First-principles data

## Ca₂Mn(AsO₄)₂·2H₂O (space group P2₁/c)
r2SCAN+U results
formation energy from the elements: -2.0 eV/atom

## Cs₃NaGe₂Si₂ (space group Pnma)
r2SCANh results
formation energy from the elements: -0.2 eV/atom

## magnesium cadmium zinc selenide (MgCdZnSe₃) (space group P3m1)
r2SCAN meta-GGA results
formation energy from the elements: -1.0 eV/atom

## AgSeF₆ (space group Fm-3m)
r2SCAN meta-GGA results
formation energy from the elements: -1.6 eV/atom

## rubidium potassium fluoride (RbKF₃) (space group Imma)
r2SCAN meta-GGA results
formation energy from the elements: -2.4 eV/atom

## In₂AlNSb₂ (space group P3m1)
MS0 results
formation energy from the elements: 0.0 eV/atom

## Ru-Pd-Au compound RuPd₂Au₆ (space group Immm)
AM05 results
remark: doubtful: it includes the strain energy of another functional's geometry
formation energy from the elements: 0.2 eV/atom

## barium calcium phosphide (Ba₂CaP₂) (space group P2₁/c)
r2SCAN+rVV10 results
formation energy from the elements: -1.3 eV/atom

## magnesium scandium oxide (MgSc₂O₄) (space group Fd-3m)
r2SCAN meta-GGA results
formation energy from the elements: -3.6 eV/atom

## indium gallium nitride (In₃Ga₂N₅) (space group R3m)
r2SCAN meta-GGA results
formation energy from the elements: -0.2 eV/atom

## Mg₇(HAsO₄)₄(AsO₄)₂ (space group P-1)
r2SCAN meta-GGA results
formation energy from the elements: -2.0 eV/atom

## C₆O₁₀N₁₀F₂ (space group P2₁/c)
r2SCAN+rVV10 results
formation energy from the elements: 0.0 eV/atom

## rhodium copper arsenide (RhCuAs) (space group F-43m)
PET-OMat-S (machine-learned potential) results
formation energy from the elements: -0.1 eV/atom

## In2SeS (space group P4/mmm), 3 + 3 superlattice
HSE06 hybrid DFT results
formation energy from the elements: -0.4 eV/atom

## TlCrP2Se7 (space group C2)
r2SCAN+rVV10 results
formation energy from the elements: -0.3 eV/atom

## Sb₇AlN₄P₄ (space group P3m1)
PET-OMat-S (machine-learned potential) results
formation energy from the elements: 0.3 eV/atom